When FeIr₂Ta in I4̄m2, No. 119 is calculated with DFT (PBEsol) (remark: not the ground state), the total magnetic moment is 0.70 μB per formula unit.